First-principles data

Q: What does PET-MAD-S 1.6 (machine-learned potential) give for Ta3VO10 (Amm2)?
A: The unit cell volume (Z = 2) is 455.3 Å³.

Q: What does r2SCAN+D4 give for BrCl (Cmcm)?
A: The unit cell volume (Z = 4) is 234.2 Å³ and the volume per atom is 29.27 Å³.

Task: estimate the r²SCAN result for BBa2LuN2O2 (P4/mmm).
Answer: volume of the conventional unit cell (Z = 1) 138.6 Å³

Q: What does PBEsol give for Ba2CuAgO3 (Cm)?
A: The unit cell volume (14 atoms) is 297.7 Å³.

Task: estimate the r²SCAN result for HfV2Sn (Fm-3m).
Answer: volume of the conventional unit cell (16 atoms) 285.6 Å³

Task: estimate the r²SCAN result for PdTa4S8 (P63/mmc).
Answer: unit cell volume (26 atoms) 481.5 Å³ and volume per atom 18.52 Å³

Task: estimate the PBE result for As2MgTl2 (R-3m).
Answer: unit cell volume (hexagonal axes) 417.3 Å³ and number of formula units Z 3

Task: estimate the HSE06 result for GaSe4V (Pnc2).
Answer: unit cell volume (Z = 2) 247.4 Å³

Task: estimate the MACE-MPA-0 (machine-learned potential) result for O2Sr (Cmcm) (remark: doubtful: it relaxed to a cell whose proportions differ from the given one's by over 8%).
Answer: unit cell volume 209.7 Å³ and number of atoms in the cell 12

Task: estimate the r²SCAN result for Br3CsHg (Pm-3m).
Answer: unit cell volume (5 atoms) 175.6 Å³ and volume per atom 35.11 Å³

Task: estimate the r2SCAN+rVV10 result for Br3Mn (P-31m).
Answer: unit cell volume (Z = 2) 216.0 Å³

Task: estimate the HSE06 result for Ta3Ti (P4/nmm).
Answer: conventional cell volume 143.8 Å³ and number of atoms in the cell 8